First-principles data

Formula & Space group & Method & Position of the strongest Raman peak [cm-1] & Raman efficiency of the most intense line above 50 cm⁻¹ [10⁻⁹ per cm and steradian] & Combined scattering efficiency of all Raman peaks above 50 cm⁻¹ (longitudinal optical phonons omitted) [10⁻⁹ per cm and steradian] & Integrated intensity of the dominant Raman line normalised to the sum over all lines above 50 cm⁻¹ (LO lines excluded) [%] & Highest Γ-point phonon frequency without LO–TO splitting [cm-1] \\
\hline
Cs2PdICl5 & I4mm & r2SCAN+rVV10 & 297 & 9778.0 & 32460.1 & 30 & 328 \\